{"formula": "Ra2LaMoO6", "sg": "Fm-3m", "case": "(001) biaxial strain, ε = -1%", "xc": "DFT (r2SCAN)", "lowest ω_opt(Γ) (< 0 if imaginary) [cm-1]": -43.78}
{"formula": "RbNa2AcCl6", "sg": "R3", "xc": "r²SCAN+rVV10", "me* [m_0]": 0.47}
{"formula": "Mg14CuGa", "sg": "P-6m2", "xc": "DFT (r2SCAN)", "avg. Bader vol. (Mg) [Å^3]": 11.7, "avg. Bader vol. (Cu) [Å^3]": 46.3, "avg. Bader vol. (Ga) [Å^3]": 45.9}
{"formula": "Na3GaI4 (100) surface", "sg": "I4/mmm", "case": "16.0 Å thick layer", "xc": "WC", "surface IP [eV]": 4.80}
{"formula": "Cu2AuZn5", "sg": "Fmmm", "xc": "DFT (r2SCAN)", "reflectance (λ = 450 nm) [%]": 68, "reflectance (λ = 550 nm) [%]": 73, "reflectance (λ = 633 nm) [%]": 73, "reflectance (λ = 650 nm) [%]": 74}
{"formula": "Pm-3m HfRu(100) on C2/m Al2O3(100)", "xc": "r²SCAN+rVV10 with HSE06 band edges", "remark": "this method failed a lab check: a barrier's change between two metals on one substrate", "ΦBn [eV]": 1.30, "ΦBp [eV]": 5.34}
{"formula": "CaPd2In5", "sg": "Immm", "xc": "DFT (r2SCAN)", "reflectance (λ = 450 nm) [%]": 62, "reflectance (λ = 550 nm) [%]": 67, "reflectance (λ = 633 nm) [%]": 69, "reflectance (λ = 650 nm) [%]": 70}
{"formula": "Pt3SnO8", "sg": "P2/m", "xc": "hybrid DFT (HSE06)", "volume [Å3/atom]": 11.0}
{"formula": "PbZnSeTe", "sg": "P3m1", "xc": "BLYP", "volume [Å3/atom]": 35.6}
{"formula": "Mg2Au4Al3", "sg": "Cmce", "xc": "DFT (r2SCAN)", "density of states at the Fermi energy [per eV per atom]": 0.29}
{"formula": "SrIrZn3", "sg": "C2/m", "xc": "DFT (r2SCAN)", "computed band gap [eV]": 0.00}
{"formula": "KAuO2", "sg": "Pmmm", "case": "holes", "xc": "HSE06 with spin–orbit coupling", "maximum power factor divided by relaxation time at 300 K [×10¹⁰ W/(m K² s)]": 12, "maximum power factor divided by relaxation time at 600 K [×10¹⁰ W/(m K² s)]": 37, "maximum power factor divided by relaxation time at 900 K [×10¹⁰ W/(m K² s)]": 55}
{"formula": "glassy As8Ge5Se87", "xc": "DFT (r2SCAN)", "remark": "a learned potential made the glass", "εs": 8.61}
{"formula": "K2CoPd2O6", "sg": "C2/m", "xc": "hybrid DFT (HSE06)", "computed band gap [eV]": 2.12}
{"formula": "Hf0.9Sc0.1O1.95/4H-SiC heterojunction", "xc": "dielectric-dependent PBE0", "remark": "a learned potential made the glass", "computed band gap of the dielectric [eV]": 6.060}
{"formula": "Cs2RuO4", "sg": "Pnma", "xc": "DFT (r2SCAN)", "root-mean-square displacement of cesium atoms along a at 298 K [angstrom]": 0.147, "b-axis RMS displacement of Cs at 298 K [angstrom]": 0.166, "298 K rms displacement ⟨u_c²⟩^(1/2) of cesium atoms [angstrom]": 0.162, "root-mean-square displacement of ruthenium atoms along a at 298 K [angstrom]": 0.124, "b-axis RMS displacement of Ru at 298 K [angstrom]": 0.134, "298 K rms displacement ⟨u_c²⟩^(1/2) of ruthenium atoms [angstrom]": 0.127}
{"formula": "Rb3InS3", "sg": "C2/m", "xc": "r²SCAN and r²SCAN+rVV10", "ωLO,max [cm-1]": 359}
{"formula": "MoFe6Al5", "sg": "Immm", "xc": "DFT (r2SCAN)", "compression modulus [GPa]": 122}
{"formula": "BaAgAs", "sg": "P-6m2", "xc": "r²SCAN+rVV10", "remark": "without LO-TO splitting", "ω_max(Γ) [cm-1]": 167}
{"formula": "La3Ag3Zn8", "sg": "Immm", "xc": "DFT (r2SCAN)", "remark": "metallic, and in good metals electrons carry most of the heat", "Pugh's ratio B/G": 3.24, "longitudinal wave velocity [km s⁻¹]": 3.73, "transverse speed of sound [km s⁻¹]": 1.74, "average sound velocity [km s⁻¹]": 1.96, "ΘD [K]": 216, "minimum phonon thermal conductivity [W m-1 K-1]": 0.55}
{"formula": "Ba3CaTiWO9", "sg": "P6_3mc", "xc": "DFT (r2SCAN)", "maximum electronic contribution to the Pockels coefficient [pm/V]": 0.38}
{"formula": "TiNb5", "sg": "C2/m", "xc": "DFT (r2SCAN)", "single-crystal elastic constant C44 [GPa]": 51.9, "single-crystal elastic constant C55 [GPa]": 26.9, "single-crystal elastic constant C66 [GPa]": 10.5, "single-crystal elastic constant C15 [GPa]": -2.3, "single-crystal elastic constant C25 [GPa]": 9.0, "single-crystal elastic constant C35 [GPa]": -5.3}
{"formula": "Cd3Se2Te", "sg": "Imm2", "xc": "HSE03", "computed Eg (direct) [eV]": 1.149}
{"formula": "9R-BaMnO3 (10-11) surface", "case": "top layer BaO, then Ba, from the bulk band edges", "xc": "r²SCAN+U", "surface IP [eV]": 3.96}
{"formula": "sulvanite-type Cu3VTe4", "sg": "P-43m", "case": "holes", "xc": "r²SCAN with spin–orbit coupling", "remark": "The undoped crystal's own electrons and holes change the coefficient by 10 μV/K or more up to 10¹⁸ per cm³ at 600 K and up to 10¹⁹ at 900 K, and the second set's often at heavier doping and lower temperature too. Those values hang on the gap, and on giving electrons and holes the same relaxation time. r2SCAN usually makes a gap too narrow. HSE06 gives these bands a gap of 1.00 eV", "Seebeck coefficient (1e+18 cm⁻³ doping, 600 K) [uV/K]": 508, "Seebeck coefficient (1e+19 cm⁻³ doping, 600 K) [uV/K]": 370, "Seebeck coefficient (1e+20 cm⁻³ doping, 600 K) [uV/K]": 191, "Seebeck coefficient (1e+21 cm⁻³ doping, 600 K) [uV/K]": 77}
{"formula": "Zr2NiSi", "sg": "P2_1/m", "xc": "DFT (r2SCAN)", "avg. Bader vol. (Zr) [Å^3]": 15.1, "avg. Bader vol. (Ni) [Å^3]": 18.6, "avg. Bader vol. (Si) [Å^3]": 21.1}
{"formula": "Ho2HfS5", "sg": "Pnma", "case": "at a temperature of 300 K", "xc": "DFT (r2SCAN)", "frequency ω at which the normalized cumulative κL reaches 50% [cm-1]": 41, "frequency ω at which the normalized cumulative κL reaches 90% [cm-1]": 106}
{"formula": "Sr2MgNi16", "sg": "R3m", "xc": "DFT (r2SCAN)", "plasma frequency ωp [eV]": 2.95, "root-mean-square Fermi velocity [×10⁵ m/s]": 2.10, "electrical resistivity times electron MFP [×10⁻¹⁶ Ω m²]": 18.0, "lowest free-carrier plasma energy [eV]": 2.86, "ωp,max [eV]": 2.99, "ρλ product along the best axis [×10⁻¹⁶ Ω m²]": 17.3}
{"formula": "KBrF4", "sg": "I4/mcm", "case": "electrons", "xc": "HSE06 with spin–orbit coupling", "Seebeck coefficient (1e+18 cm⁻³ doping, 300 K) [uV/K]": -529, "Seebeck coefficient (1e+19 cm⁻³ doping, 300 K) [uV/K]": -332, "Seebeck coefficient (1e+20 cm⁻³ doping, 300 K) [uV/K]": -152, "Seebeck coefficient (1e+21 cm⁻³ doping, 300 K) [uV/K]": -44}
{"formula": "ZnSe", "sg": "R3m", "experiment": "ZnSe (F-43m): band gap = 2.69 eV (bulk, UV-Vis absorption)", "xc": "hybrid DFT (HSE06)", "computed band gap [eV]": 2.43}
{"formula": "InRuF6", "sg": "R-3", "xc": "DFT (r2SCAN)", "site-averaged Ru spin moment (incl. induced contributions) [μ_B]": 1}
{"formula": "Au12In3Sn", "sg": "P4/mmm", "xc": "hybrid DFT (HSE06)", "computed band gap [eV]": 0.00}